Task: estimate the hybrid DFT (HSE06) result for InCrSeF2 (space group P4/mmm, No. 123).
Answer: theoretical electronic band gap 0.00 eV